Calculations on a substitutional Zr impurity at the Pr site (Zr_Pr) in Pr5Si2O8(SeO3)3F (P-1) (2i site, fractional coordinates 0.35, 0.47, 0.26, growth regime where this defect forms most readily) with r²SCAN with HSE06 band edges yield a ΔEf(q = +1) with the Fermi energy at the VBM of -0.98 eV, a ΔEf(q = 0) with the Fermi energy at the VBM of 2.61 eV and a ΔEf(q = -1) with the Fermi energy at the VBM of 5.77 eV.
With r²SCAN with hybrid band edges, we obtain for amorphous Zr0.8Sm0.2O1.38N0.35 on 4H-SiC (remark: a learned potential made the glass; this method failed a lab check: barrier for electrons; 4f levels left out) an electron injection barrier of -0.176 eV.
With DFT (r2SCAN), we obtain for Cu3Ag (C2/m) an unscreened Drude plasma frequency ħω_p of 8.82 eV, a lowest unscreened intraband plasma energy over electric-field directions of 8.77 eV, a −ε1/ε2 at 633 nm of 1.7, an αs (opaque sample) of 18 %, a daylight transmittance of a 10 nm film of 44 % and a width of the photon-energy range with hyperbolic dispersion of 0.00 eV.
With DFT (r2SCAN), we obtain for the complex formed by an O vacancy and a substitutional Si impurity at the Hf site (V_O–Si_Hf) in HfZrO4 (hafnium zirconate) (Pc) (ordered alloy phase) (remark: some electrons of Si_Hf(-2) may be the host's own) an Eb for Si_Hf (q = -2) + V_O (q = 0) ⇌ (Si_Hf–V_O) (q = -2) (> 0 is attractive) of 1.09 eV.
Calculations on pyrochlore thulium stannate with DFT (r2SCAN) yield a K0 of 194 GPa.
With DFT (r2SCAN), we obtain for Sc6AuZn5 (Cmmm) a mean Bader charge on scandium atoms of 1.49 e, a mean Bader charge on gold atoms of -2.16 e and a mean Bader charge on zinc atoms of -1.35 e.
Calculations on the (010) surface plane of ZnAl3 (C2/m) (t_film = 4.2 Å) with DFT (r2SCAN) yield a computed bandgap energy of 0.0 eV.
Calculations on C2H7NO3S (P2_1/c) with r²SCAN+rVV10 yield an electron effective mass along [10−1] of 0.82 m₀, an effective mass of electrons at an angle of 19° to [101] of 1.4 m₀ and an electron effective mass along the b axis of 1.7 m₀.
With DFT (r2SCAN), we obtain for Ca2AgAu3Ga4 (P-4m2) a width of the photon-energy range with hyperbolic dispersion of 0.00 eV and an average imaginary part of the interband relative permittivity (800–2500 nm) of 42.
Calculations on V5GaB2 (I4/mcm) with DFT (r2SCAN) yield a K0 of 216 GPa.
Calculations on the (10-1) surface of Bi3SbSe3 (P21/m) (ending in Bi over Sb, from the bulk band edges) with hybrid DFT (HSE06) yield a surface ionisation energy of 5.0 eV.
Calculations on Mg2MoO4 (C2/c) with DFT (r2SCAN) (remark: doubtful) yield a hole effective mass mh* harmonically averaged over directions of 4.257 m₀.
Calculations on a Mg vacancy (V_Mg) in MgZn4S5 (P3m1) (Wyck. 1a, frac. coords. 0 0 0) with r²SCAN with HSE06 band edges yield a number of unpaired spins in charge state +2 of 0.00, a number of unpaired spins in charge state +1 of 1, a number of unpaired spins in charge state 0 of 0.00, a number of unpaired spins in charge state -1 of 1 and a number of unpaired spins in charge state -2 of 0.00.
With r²SCAN shifted to the HSE06 gap, we obtain for LiRa3IrO6 (C2/c) a computed blueshift of the absorption onset from the bandgap of 0.08 eV, a direct optical absorption onset E_onset at 10 μm⁻¹ of 2.04 eV and a maximum theoretical PV efficiency for a 0.5-micrometer-thick absorber (direct absorption only) of 20.5 %.
With DFT (r2SCAN), we obtain for the (100) surface plane of LuMgAlO4 (Pnma) a surface ionisation energy of 6.9 eV.
With DFT (r2SCAN), we obtain for Be4GeTe5 (P3m1) a r2SCAN electronic dielectric constant of 9.24.
Calculations on Bi substituting for Sb in Zn2Sn2P3Sb (C2) (1 in 4) with DFT (LDA) yield a computed gap between the highest occupied and lowest unoccupied levels of 0.167 eV.
With r²SCAN0, we obtain for LiCrS2 (P-3m1) (lattice fixed to that of LiCrSe2) a net magnetic moment μ of 0.8 μB per atom.
With r²SCAN+rVV10, we obtain for KMgAs (P4/nmm) an isochoric specific heat capacity (298 K) of 0.510 J/(g K).
Calculations on Mg2Ir3PtSn4 (P-4m2) with DFT (r2SCAN) yield a mean Bader charge on magnesium atoms of 1.59 e, a mean Bader charge on iridium atoms of -1.52 e, a mean Bader charge on platinum atoms of -0.84 e and a mean Bader charge on tin atoms of 0.56 e.
With r²SCAN+rVV10 with HSE06 band edges, we obtain for a substitutional Co impurity at the Zn site (Co_Zn) in wurtzite zinc telluride a number of unpaired spins in charge state 0 of 3 and a number of unpaired spins in charge state -1 of 2.
With r²SCAN and HSE06, we obtain for PtAuF6 (P-1) a band center of the strongest IR absorption of 542 cm⁻¹, an integrated intensity of the strongest infrared absorption band of 543 km/mol, a total IR intensity of 1714 km/mol and an ωLO,max of 643 cm⁻¹.
Calculations on CsK2AgI4 (Cmcm) with r²SCAN+rVV10 yield a hull distance of 15 meV per atom, a cohesive energy of 2.80 eV/atom, a theoretical density of 3.97 g/cm³ and an energy of formation including the spin-orbit interaction of -1.339 eV/atom.
Calculations on Na2PdBr5 (Cmcm) with r²SCAN+rVV10 yield an ε″ (interband, 0.5 eV) of 0.02, an ε″ (interband, 0.75 eV) of 0.23, an ε″ (interband, 1 eV) of 0.66, an ε″ (interband, 1.25 eV) of 1.2, an ε″ (interband, 1.5 eV) of 1.6 and an ε″ (interband, 2 eV) of 4.7.
With r²SCAN+rVV10, we obtain for the (012) surface plane of Sr2Ga2Se5 (Pbca) a surface energy γ of 0.6 J/m².
With DFT (r2SCAN), we obtain for Cm4NiRh3 (Pmm2) a curium 6d projected DOS at the Fermi energy per eV per curium atom of 0.39, a curium 5f projected DOS at the Fermi energy per eV per curium atom of 0.064, a Ni 3d PDOS at EF (states/eV/Ni atom) of 0.26 and a Rh 4d PDOS at EF (states/eV/Rh atom) of 0.21.
Calculations on CdBe4Te5 (I-4m2) with r²SCAN+rVV10 yield a rigidity modulus of 32.3 GPa, a Young's modulus of 81.5 GPa, a Poisson's coefficient ν of 0.26, a theoretical density of 5.31 g/cm³, a bulk modulus of 56.5 GPa and a Ranganathan–Ostoja-Starzewski anisotropy index of 0.31.
With r²SCAN with spin–orbit coupling, we obtain for NaPb2ScO6 (R3) a r2SCAN gap with SOC of 1.32 eV.
Calculations on Hf2Ru5AlB2 (P4/mbm) with DFT (r2SCAN) yield an ε″ (interband, 0.5 eV) of 58, an ε″ (interband, 0.75 eV) of 43, an ε″ (interband, 1 eV) of 27, an ε″ (interband, 1.25 eV) of 19, an ε″ (interband, 1.5 eV) of 15 and an ε″ (interband, 2 eV) of 13.
With r²SCAN with HSE06 band edges, we obtain for a Co vacancy (V_Co) in CoNbO4 (C2/m) a reorganization energy for hole capture by the q = -2 defect of 0.07 eV and a luminescence band width at 300 K for capture of a hole by the defect with charge -2 of 0.14 eV.
Calculations on Ca2Pt2Ag (Immm) with DFT (r2SCAN) yield a width of the photon-energy range with hyperbolic dispersion of 0.00 eV and an average imaginary part of the interband relative permittivity (800–2500 nm) of 18.
With rev-vdW-DF2, we obtain for ZnHgSe2 (P2_1/m) (lattice fixed to that of ZnHgS2) a computed bandgap energy of 0.2 eV.